Computed values

Al2BiP (I-42d); r²SCAN+rVV10 and r²SCAN; position of the strongest infrared absorption band 413 cm⁻¹; IIR of the strongest band 716 km/mol; infrared intensity sum 1721 km/mol; frequency of the highest polar LO mode 445 cm⁻¹